Calculated properties

* Ni$_{6}$Se$_{2}$Si (I4mm): r2SCAN meta-GGA (remark: the magnetic order is undecided) net magnetic moment μ 0.02 μB per atom
* pyrite-type O$_{2}$Pb: DFT (PBE) net magnetic moment μ 0.00 μB per atom
* InLiSSe (Pmm2): HSE06 hybrid DFT net magnetic moment μ 0.00 μB per atom
* F$_{4}$KNi (P2$_{1}$/c): r2SCAN+rVV10 net magnetic moment μ 0.17 μB per atom